Calculated properties

layered LiCoO2 was studied in CHGNet 0.3.0 (machine-learned potential), where its unit cell volume (hexagonal axes) equals 98.70 Å³, its number of formula units Z equals 3 and its volume per atom equals 8.225 Å³. MgHg2Zn2Se5 [I-4m2, #119] was studied in mBEEF, where its unit cell volume equals 523.2 Å³ and its number of formula units Z equals 2. Mg4ZnSe5 [R3m, #160] was studied in DFT (r2SCAN), where its unit cell volume (hexagonal axes) equals 764.4 Å³, its number of formula units Z equals 3 and its volume per atom equals 25.48 Å³. Within MS2, D019 Ti3In [P63/mmc] is found to have a unit cell volume of 141.9 Å³, a number of formula units Z of 2 and a volume per atom of 17.74 Å³. Within SevenNet-l3i5 (machine-learned potential), half-Heusler YPtSb is found to have a unit cell volume of 290.7 Å³ and a number of atoms in the cell of 12. rutile GeO2 was studied in PET-MAD-S 1.6 (machine-learned potential), where its unit cell volume equals 55.89 Å³, its number of atoms in the cell equals 6 and its volume per atom equals 9.315 Å³. Within HSE12, LaYGaAl [F-43m, #216] is found to have a unit cell volume (Z = 4) of 401.1 Å³. CdSn3O4 [I4mm, #107] was studied in rVV10, where its unit cell volume (16 atoms) equals 288.1 Å³ and its volume per atom equals 18.01 Å³. Within DFT-PBE, GeWO5 [Amm2, #38] is found to have a unit cell volume (14 atoms) of 179.6 Å³. Within DFT (r2SCAN), ScPdGe [Pnma, #62] is found to have a unit cell volume (12 atoms) of 206.8 Å³. Sc2OsPb [P4/mmm, #123] was studied in DFT (r2SCAN), where its unit cell volume equals 83.04 Å³ and its number of atoms in the cell equals 4. CoTe [P63/mmc, #194] was studied in DFT (r2SCAN), where its unit cell volume equals 68.95 Å³ and its number of atoms in the cell equals 4. LaICl [C2/m, #12] was studied in DFT (r2SCAN), where its unit cell volume equals 454.2 Å³, its number of atoms in the cell equals 12 and its volume per atom equals 37.85 Å³. AsScSe2Te [R3m, #160] was studied in r²SCAN+D3(BJ), where its unit cell volume (hexagonal axes) equals 372.8 Å³ and its number of formula units Z equals 3. BaLa2Ir [R3m, #160] was studied in DFT-PBEsol, where its unit cell volume (hexagonal axes, 12 atoms) equals 457.6 Å³. Cs3ZrOF5 [I4mm, #107] was studied in DFT (r2SCAN), where its unit cell volume (Z = 2) equals 463.4 Å³. Tl2RuBr6 [C2/m] was studied in DFT (r2SCAN), where its unit cell volume equals 550.3 Å³ and its number of atoms in the cell equals 18. Within DFT (r2SCAN), HfTi4N5 [R-3m, #166] is found to have a unit cell volume (hexagonal axes, 30 atoms) of 299.1 Å³ and a volume per atom of 9.970 Å³. BaAgSn [P4/nmm, #129] was studied in WC, where its unit cell volume (Z = 2) equals 183.1 Å³. GdCo2Si2 [I4/mmm, #139] was studied in DFT (r2SCAN), where its unit cell volume equals 146.3 Å³, its number of atoms in the cell equals 10 and its volume per atom equals 14.63 Å³. Within SevenNet-l3i5+D3(BJ) (machine-learned potential), Li2CO3 [C2/m, #12] is found to have a unit cell volume of 205.2 Å³ and a number of formula units Z of 4. Within r²SCAN+U, NaCaFe2Si4O12 [P1, #1] is found to have a unit cell volume (20 atoms) of 220.2 Å³ and a volume per atom of 11.01 Å³. β-TaNO [P21/c] was studied in SevenNet-l3i5 (machine-learned potential), where its unit cell volume equals 130.9 Å³, its number of atoms in the cell equals 12 and its volume per atom equals 10.91 Å³. Ni3Cu3Sn2 [R-3m] was studied in DFT-PBEsol, where its unit cell volume (hexagonal axes, 24 atoms) equals 313.6 Å³. Within optB88-vdW+U, BaCu2Al [R-3m, #166] is found to have a unit cell volume (hexagonal axes, Z = 3) of 275.7 Å³. Within DFT (LDA), TaIrRhZn [I-4m2, #119] is found to have a unit cell volume of 114.1 Å³ and a number of formula units Z of 2. CsKNaF3 [P21/m, #11] was studied in DFT (r2SCAN), where its unit cell volume (12 atoms) equals 229.3 Å³. Within SevenNet-0 (machine-learned potential), SbGaN2 [R-3m, #166] is found to have a unit cell volume (hexagonal axes) of 149.6 Å³ and a number of formula units Z of 3. AgCuF4 [P21/c, #14] was studied in r²SCAN+U, where its unit cell volume (12 atoms) equals 158.4 Å³ and its volume per atom equals 13.20 Å³. Within DFT (r2SCAN), HfAu4Zn [C2/m, #12] is found to have a unit cell volume of 209.6 Å³, a number of formula units Z of 2 and a volume per atom of 17.47 Å³. Within DFT (r2SCAN), Ta2Pb2CGe3 [Pmm2, #25] is found to have a unit cell volume of 198.0 Å³, a number of atoms in the cell of 8 and a volume per atom of 24.76 Å³. WMoSe4 [P-6m2] was studied in DFT (LDA), where its unit cell volume equals 116.5 Å³ and its number of atoms in the cell equals 6.